Simulation summary

crystal	space group	theory	result
NaCd3	Fm-3m	r2SCAN+rVV10	unit-cell volume 344.6 Å³; number of atoms in the cell 16
AgPdAu2Sn16	P2	r2SCAN meta-GGA	cell volume V 505.0 Å³; number of formula units Z 1
MgZn2Te3	P-4m2	r2SCAN+D3(BJ)	cell volume V 356.2 Å³; number of formula units Z 2
ZrHfCl6	P-31m	optB88-vdW	cell volume V 206.8 Å³; number of atoms in the cell 8
Li3AlO3	P-31m	r2SCAN meta-GGA	unit-cell volume (Z = 2) 115.2 Å³
InAlS3	C2/m	r2SCAN+D3(BJ)-ATM	unit cell volume 466.1 Å³; number of formula units Z 4; volume per atom 23.30 Å³
ZnGa2SnN4	Pc	r2SCANh	cell volume V (Z = 2) 196.3 Å³; volume per atom 12.27 Å³
Ca2Au2Cu	Immm	GGA-PBEsol	unit cell volume 216.3 Å³; number of atoms in the cell 10